Cu3AgCl4 (space group P-43m)
functional: revPBE
volume of the conventional unit cell: 181.4 Å³
number of atoms in the cell: 8

Cu1 Ga3 P2 Se2 (space group No. 115)
functional: r2SCAN
cell volume V (Z = 1): 168.1 Å³